{"compound": "copper(II) aluminate spinel", "method": "SOGGA", "unit cell volume (Z = 8) [Å³]": 525.9, "volume per atom [Å³]": 9.391}
{"compound": "AlB3P3As", "space_group": "Cm", "method": "PBEsol", "unit cell volume [Å³]": 226.9, "number of formula units Z": 2, "volume per atom [Å³]": 14.18}